Task: estimate the MACE-MPA-0 (machine-learned potential) result for HfInSeS (R3m).
Answer: unit-cell volume (hexagonal axes) 311.1 Å³ and number of formula units Z 3

Q: What does r2SCAN+D3(BJ)-ATM give for rhombohedral potassium metaniobate?
A: The unit-cell volume (hexagonal axes, Z = 3) is 193.6 Å³.

Q: What does AM05 give for Pt2AlGaGe2 (P-4m2)?
A: The unit-cell volume is 104.4 Å³ and the number of formula units Z is 1.

Task: estimate the DFT-r2SCAN result for CsZrBS4 (P2_1/m).
Answer: unit-cell volume 326.6 Å³ and number of atoms in the cell 14

Q: What does SevenNet-0 (machine-learned potential) give for the yttrium cobalt aluminum sulfide Y3CoAlS7 (P6_3)?
A: The unit-cell volume is 489.0 Å³ and the number of atoms in the cell is 24.

Q: What does PBE+D3(BJ) give for GaP (gallium monophosphide)?
A: The unit-cell volume (Z = 4) is 164.3 Å³.

Task: estimate the r2SCAN-L result for Au2In2Te3Se (P1).
Answer: unit-cell volume (8 atoms) 251.6 Å³

Task: estimate the r2SCAN+rVV10 result for the barium ytterbium sulfide BaYbS2 (R-3m).
Answer: unit-cell volume (hexagonal axes, Z = 3) 315.2 Å³